{"compound": "Ta5Ge3", "space_group": "No. 140", "method": "r²SCAN", "clean-limit coherence length (r2SCAN) [nm]": 696, "λL (clean limit, r2SCAN) [nm]": 59, "product λ⟨ω²⟩ of EPC constant and mean square phonon frequency [meV²]": 131.2, "logarithmic moment ω_log of the Eliashberg spectral function at the r2SCAN level [meV]": 14.8}